Compound  Symmetry  Functional  Result
Pm-3m KZnF3(110) on Pbcn Rh2S3(100)  -  r2SCAN+rVV10  interface separation energy 0.72 J m⁻²; shortest interatomic distance across the interface 2.16 Å; interfacial dipole shift -0.33 eV
AgIn3Bi  P21/m  r2SCAN+rVV10  Fermi-level density of states g(EF) in the presence of SOC 0.41 per eV per atom